DFT results

crystal & symmetry & method & result \\
\hline
CoPt$_{2}$Cu$_{3}$ & #156 & MACE-MPA-0 (machine-learned potential) & unit cell volume 80.40 Å³; number of atoms in the cell 6 \\
NaGe$_{2}$N$_{3}$ & #36 & PET-OMat-S (machine-learned potential) & unit cell volume 302.0 Å³; number of formula units Z 4; volume per atom 12.58 Å³ \\